Simulation summary

NbMn2Rh3 (Cmmm) by r²SCAN → nearest neighbours (Nb–Rh) 2.62 Å, nearest neighbours (Mn–Rh) 2.66 Å
Ti6IrAs2 (P-62m) by r²SCAN → nearest neighbours (Ti–Ir) 2.50 Å, nearest neighbours (Ti–As) 2.64 Å
AgAuF7 (Pnma) by r²SCAN → nearest neighbours (Au–F) 1.89 Å, nearest neighbours (Ag–F) 2.02 Å
C2NaNiO6 (#148) by r²SCAN+U → nearest neighbours (C–O) 1.28 Å, nearest neighbours (Ni–O) 2.02 Å, nearest neighbours (Na–O) 2.36 Å
Mo6NaSe8 (#148) by r²SCAN → nearest neighbours (Mo–Se) 2.52 Å, nearest neighbours (Na–Se) 2.80 Å
BaSr2Mg2 (P4/mbm) by r²SCAN → nearest neighbours (Sr–Mg) 3.55 Å, nearest neighbours (Ba–Ba) 3.97 Å
O11Se2Ta2 (#166) by r²SCAN+rVV10 → nearest neighbours (Se–O) 1.59 Å, nearest neighbours (Ta–O) 1.89 Å
BaMn2NdO6 (#123) by r²SCAN+U → nearest neighbours (Mn–O) 1.92 Å, nearest neighbours (Nd–O) 2.63 Å, nearest neighbours (Ba–O) 2.75 Å
BCo (#141) by r²SCAN → nearest neighbours (B–B) 1.80 Å, nearest neighbours (Co–B) 2.05 Å
Sr3Fe3TaSi2O14 (P321) by r²SCAN+U → nearest neighbours (Si–O) 1.60 Å, nearest neighbours (Fe–O) 1.87 Å, nearest neighbours (Ta–O) 1.98 Å, nearest neighbours (Sr–O) 2.50 Å
BaMnTe4Y (#11) by r²SCAN+rVV10 → nearest neighbours (Mn–Te) 2.61 Å, nearest neighbours (Y–Te) 3.11 Å, nearest neighbours (Ba–Te) 3.40 Å
Ni2Pd4Zn (#12) by r²SCAN → nearest neighbours (Ni–Pd) 2.59 Å, nearest neighbours (Pd–Zn) 2.61 Å
BCoH2O6P (#152) by r²SCAN+U → nearest neighbours (H–O) 0.97 Å, nearest neighbours (B–O) 1.45 Å, nearest neighbours (P–O) 1.52 Å, nearest neighbours (Co–O) 2.07 Å
CrS12Ti6 (#12) by r²SCAN → nearest neighbours (Ti–S) 2.38 Å, nearest neighbours (Cr–S) 2.45 Å
K3TlPa2Se6 (C2/m) by r²SCAN+rVV10 → nearest neighbours (Pa–Se) 2.71 Å, nearest neighbours (K–Se) 3.16 Å, nearest neighbours (Tl–Se) 3.20 Å
C5H2F4N2 (P21/c) by r²SCAN+rVV10 → nearest neighbours (H–N) 1.01 Å, nearest neighbours (C–N) 1.32 Å, nearest neighbours (C–F) 1.33 Å
As2GaLiRb2 (#72) by r²SCAN+rVV10 → nearest neighbours (Ga–As) 2.54 Å, nearest neighbours (Li–As) 2.74 Å, nearest neighbours (Rb–As) 3.41 Å
HfNi2Zn (P63/mmc) by r²SCAN → nearest neighbours (Ni–Zn) 2.43 Å, nearest neighbours (Hf–Ni) 2.67 Å
Fe3Hf2V (#166) by r²SCAN → nearest neighbours (V–Fe) 2.50 Å, nearest neighbours (Hf–Fe) 2.93 Å
NaGdPdO3 (C2/m) by r²SCAN → nearest neighbours (Pd–O) 1.96 Å, nearest neighbours (Gd–O) 2.24 Å, nearest neighbours (Na–O) 2.34 Å
In2S3 (Cm) by r²SCAN+rVV10 → nearest neighbours (In–S) 2.49 Å
Sr2Pt4Ge3Bi (P-4m2) by r²SCAN → nearest neighbours (Pt–Ge) 2.46 Å, nearest neighbours (Pt–Bi) 2.72 Å, nearest neighbours (Sr–Pt) 3.35 Å
AgGaO8S2 (#12) by r²SCAN → nearest neighbours (S–O) 1.44 Å, nearest neighbours (Ga–O) 1.93 Å, nearest neighbours (Ag–O) 2.44 Å
AgBa2Ge (#11) by r²SCAN → nearest neighbours (Ag–Ge) 2.80 Å, nearest neighbours (Ba–Ag) 3.29 Å
AgVO2(SeO3) (Pbcm) by r²SCAN → nearest neighbours (V–O) 1.60 Å, nearest neighbours (Se–O) 1.68 Å, nearest neighbours (Ag–O) 2.31 Å
C12H16CoN2O6 (#15) by r²SCAN+rVV10 → nearest neighbours (H–O) 0.99 Å, nearest neighbours (H–C) 1.08 Å, nearest neighbours (C–O) 1.25 Å, nearest neighbours (N–C) 1.34 Å, nearest neighbours (Co–O) 2.08 Å
CdHg2K2Te4 (#12) by r²SCAN+rVV10 → nearest neighbours (Hg–Te) 2.78 Å, nearest neighbours (Cd–Te) 2.98 Å, nearest neighbours (K–Te) 3.58 Å
Na3Pm2HoSe6 (C2/m) by r²SCAN+rVV10 → nearest neighbours (Ho–Se) 2.86 Å, nearest neighbours (Pm–Se) 2.93 Å, nearest neighbours (Na–Se) 2.99 Å
AgCuO2 (#10) by r²SCAN → nearest neighbours (Cu–O) 1.85 Å, nearest neighbours (Ag–O) 2.18 Å
Al2Co2FeIr2Ti (#115) by r²SCAN → nearest neighbours (Co–Al) 2.53 Å, nearest neighbours (Fe–Co) 2.53 Å, nearest neighbours (Fe–Ir) 2.57 Å, nearest neighbours (Ir–Al) 2.57 Å, nearest neighbours (Ti–Ir) 2.57 Å
ordered W0.5Mo0.5Co3 (#187) by r²SCAN → nearest neighbours (Co–Co) 2.47 Å, nearest neighbours (Mo–Co) 2.54 Å, nearest neighbours (W–Co) 2.54 Å
BCo3In (#221) by r²SCAN → nearest neighbours (Co–B) 1.93 Å, nearest neighbours (Co–In) 2.73 Å